First-principles data

Task: estimate the DFT-r2SCAN result for Y5Sc3 intermetallic (Cmmm, no. 65).
Answer: unit cell volume (16 atoms) 490.9 Å³

Task: estimate the DFT-PBE result for the indium aluminum nitride InAlN2 (P3m1, no. 156).
Answer: cell volume V 52.97 Å³ and number of formula units Z 1

Task: estimate the DFT-r2SCAN result for the sodium strontium aluminum fluoride NaSrAlF6 (Pna2_1, no. 33).
Answer: unit cell volume (72 atoms) 902.9 Å³

Task: estimate the SevenNet-l3i5 (machine-learned potential) result for the lutetium copper oxide LuCuO3 (R-3c, no. 167).
Answer: unit cell volume (hexagonal axes) 316.4 Å³ and number of atoms in the cell 30

Q: What does DFT-r2SCAN give for Fe2HfN3 (P-3m1)?
A: The cell volume (Z = 1) is 70.80 Å³.

Task: estimate the DFT-PBE result for HfSiO4 (C2221).
Answer: cell volume 1028 Å³ and number of formula units Z 8

Task: estimate the DFT-r2SCAN result for Cs4RbLiO2Se (P4/mmm, no. 123).
Answer: cell volume 317.1 Å³ and number of atoms in the cell 9

Q: What does DFT-r2SCAN give for the calcium aluminum germanide CaAl2Ge2 (I4/mmm, no. 139)?
A: The volume of the unit cell (10 atoms) is 208.8 Å³.

Task: estimate the DFT-PBEsol result for CsKGe2As2 (P3m1, no. 156).
Answer: cell volume V 171.4 Å³ and number of formula units Z 1

Q: What does DFT-PBEsol give for KGaF4 (P4/mmm) (remark: doubtful: two programs disagree under PBEsol)?
A: The conventional cell volume is 93.42 Å³, the number of formula units Z is 1 and the volume per atom is 15.57 Å³.

Task: estimate the DFT-r2SCAN result for Ti4NbO5 (C2/m).
Answer: unit cell volume (20 atoms) 218.6 Å³ and volume per atom 10.93 Å³

Task: estimate the DFT-PBE result for the iron cobalt ruthenium germanide FeCoRuGe (F-43m, no. 216).
Answer: cell volume V 203.7 Å³, number of atoms in the cell 16 and volume per atom 12.73 Å³

Q: What does DFT-r2SCAN give for ordered Hg0.5Cd0.5Se (P3m1, no. 156)?
A: The unit cell volume (8 atoms) is 233.8 Å³.

Task: estimate the DFT-r2SCAN result for Cr4Fe intermetallic (C2/m, no. 12) (remark: doubtful).
Answer: volume of the conventional unit cell 113.7 Å³ and number of formula units Z 2

Q: What does MACE-MPA-0 (machine-learned potential) give for Zr5NiZn4 intermetallic (P4/mmm, no. 123)?
A: The unit cell volume is 181.4 Å³ and the number of formula units Z is 1.

Task: estimate the DFT-PBEsol result for Ca6Sb5P (P31m, no. 157).
Answer: cell volume 361.6 Å³ and number of formula units Z 1